First-principles data

Task: estimate the PBEsol+DMFT result for Co$_{2}$CuAl$_{4}$ in R-3m, #166.
Answer: Sommerfeld constant 6.531 mJ/(mol K²)

Task: estimate the PBEsol+DMFT result for vanadium tetraphosphide (VP4) in C2/m, #12.
Answer: Sommerfeld constant 7.535 mJ/(mol K²)

Task: estimate the r2SCAN result for Sc$_{4}$Rh$_{3}$Pd in P4/mmm, #123.
Answer: energy above hull (E$_{hull}$) 6 meV atom⁻¹, E$_{coh}$ 5.59 eV/atom, density of states at the Fermi level 0.40 per eV per atom, bare electronic specific heat coefficient γ 7.52 mJ/(mol K²) and density ρ 7.32 g/cm³

Q: What does PBEsol+DMFT give for Ta$_{2}$Cr$_{2}$AlC$_{3}$ in P6$_{3}$/mmc, #194 (+1% biaxial strain in the (0001) plane)?
A: The Sommerfeld constant is 19.904 mJ/(mol K²).